DFT results

- pyrite-type PtN₂: optB86b-vdW cell volume 113.1 Å³, number of formula units Z 4
- Sr₄SbI₅ (Cmmm): r2SCAN+rVV10 cell volume 868.0 Å³, number of formula units Z 2, volume per atom 43.40 Å³
- ScFe₃O₆ (R3): DFT (PBE) conventional cell volume (hexagonal axes, Z = 3) 318.0 Å³, volume per atom 10.60 Å³
- Ag₂SiSe₃ (Cc): DFT (PBEsol) unit cell volume 572.5 Å³, number of formula units Z 4
- BaZrSi₂O₇ (C2): MACE-MPA-0 (machine-learned potential) volume of the conventional unit cell (Z = 2) 308.3 Å³
- MnV4O5 (Cmc21): r2SCAN+U volume of the unit cell 409.2 Å³, number of formula units Z 4
- Mg₃Y₃IrPt₂ (P6̄2m): DFT (r2SCAN) cell volume 189.3 Å³, number of atoms in the cell 9, volume per atom 21.04 Å³
- PdTiCl₆ (I4₁22): r2SCAN+U unit cell volume (Z = 16) 4504 Å³
- FeCoNi6 (Cmcm): EAM (force field) unit cell volume 352.0 Å³, number of formula units Z 4
- NiSbSe (Pmn2₁): rev-vdW-DF2 cell volume V (6 atoms) 117.8 Å³, volume per atom 19.63 Å³
- NaAlBr4 (Cmmm): PBE+D3(BJ) conventional cell volume 327.7 Å³, number of atoms in the cell 12
- Gd₄GaSbS₉ (Aea2): DFT (PBEsol) unit cell volume 2580 Å³, number of atoms in the cell 120